| Crystal | Space group | Case | Method | Remark | Result |
|---|---|---|---|---|---|
| TiCu2Zn | P4/mmm, no. 123 | - | r²SCAN | - | position of the reflectivity dip 570 nm; dip reflectance 41 % |
| Sr2Co2O5 | Cm, no. 8 | - | r2SCAN+U | - | bulk modulus B0 78 GPa |
| Zr3Cu2Zn | P4/mmm, no. 123 | - | r²SCAN | metallic, and in good metals electrons carry most of the heat | bulk modulus divided by modulus of rigidity 3.24; longitudinal elastic wave velocity (vl) 4.75 km s⁻¹; S-wave velocity VS 2.22 km s⁻¹; mean sound velocity vm 2.50 km s⁻¹; θD 286 K; minimum lattice thermal conductivity 0.75 W m-1 K-1 |
| Ag3HfS4 | P-43m, no. 215 | - | r2SCAN+rVV10 | - | modulus of rigidity 8.3 GPa; Young's modulus of elasticity 22.5 GPa; Poisson's ratio (μ) 0.36; density ρ 4.74 g/cm³; bulk modulus 26.6 GPa; A^U 5.0 |
| ordered La2AgGa0.5Al0.5 | R-3m, no. 166 | - | r²SCAN | - | unscreened Drude plasma frequency ħω_p 2.55 eV; first (lowest) plasmon energy 11.13 eV; localised surface plasmon Q factor (−ε1/ε2) for 633 nm light 0.06; opaque-surface solar absorptance α_sol 41 %; visible light transmission (VLT) through a 10 nm film 23 %; bandwidth of hyperbolic dispersion 0.00 eV |
| HfSiO4 | I41/amd, no. 141 | N_O–F_O | HSE06 | F_O–N_O(+5) may not be converged; the host may rearrange around F_O–N_O(+5); N_O(+5) may not be converged; the host may rearrange around N_O(+5) | binding energy Eb for EF at the VBM (positive if bound) -2.38 eV |
| Ca2RhNbO6 | P21/c, no. 14 | - | r²SCAN | - | single-crystal elastic constant C11 278 GPa; single-crystal elastic constant C12 170 GPa; single-crystal elastic constant C13 98.7 GPa; single-crystal elastic constant C22 303 GPa; single-crystal elastic constant C23 99.3 GPa; single-crystal elastic constant C33 357 GPa |
| GeSiC | I-4m2 | As substituting for Si, 1 in 10 | GFN1-xTB (tight binding) | - | near-Fermi-level density of states (DOS, window half-width ≈ 0.4 eV) 0.125 states/eV per atom |
| La2Zr2O7 | Fd-3m | electrons | r2SCAN + SOC | - | 900 K Seebeck coefficient when doped to 1e+18 carriers per cubic centimeter -762 uV/K; 900 K Seebeck coefficient when doped to 1e+19 carriers per cubic centimeter -564 uV/K; 900 K Seebeck coefficient when doped to 1e+20 carriers per cubic centimeter -369 uV/K; 900 K Seebeck coefficient when doped to 1e+21 carriers per cubic centimeter -190 uV/K |
| film of Mo3Ga on ZrO2 | - | - | r2SCAN with HSE06 band edges | a learned potential made the glass; doubtful | p-type Schottky barrier height 3.87 eV |
| Na2Ca3I8 | C2/m, no. 12 | - | r2SCAN shifted to the HSE06 gap + SOC | - | long-wavelength index of refraction 1.88; clamped-ion dielectric permittivity ε(∞) 3.53; refractive index at 589 nm 1.93; long-wavelength Δn 0.008; Δn at 589 nm 0.009; Abbe no. 24 |
| LaRuZn2 | Pnma | - | r²SCAN | - | optical absorption per unit volume of a small spherical particle in water between 400 and 700 nm 13 μm²/μm³; optical absorption per unit volume of a small spherical particle in water between 700 and 1350 nm 4.8 μm²/μm³ |